PBEsol run on ordered In0.4Ga0.2Al0.4P (I-4m2, #119) finished: lowest optical phonon frequency at Γ (imaginary shown as negative) = 58.19 cm⁻¹, direction-averaged optical dielectric constant = 9.807, average lattice thermal conductivity at room temperature = 28.17 W/(m·K), 300 K lattice thermal conductivity (LTC) transverse to the c axis = 33.98 W/(m·K), isotopically pure lattice thermal conductivity κ_pure at room temperature, averaged over x, y and z = 28.45 W/(m·K), orientationally averaged refractive index in the long-wavelength limit = 3.132
HSE06 run on Cs2TeN2 (R-3m, #166) finished: lowest optical phonon frequency at Γ (imaginary shown as negative) = 51.65 cm⁻¹
LDA run on CsSrH2F (P4/mmm, #123) finished: lowest optical phonon frequency at Γ (imaginary shown as negative) = 17.99 cm⁻¹, direction-averaged optical dielectric constant = 3.182, orientationally averaged refractive index in the long-wavelength limit = 1.784, birefringence (ne − no) = -0.012
HSE06 run on wurtzite cadmium telluride (P6_3mc, #186), +4.5% shear strain between [11-20] and [1-100] finished: lowest optical phonon frequency at Γ (imaginary shown as negative) = 29.89 cm⁻¹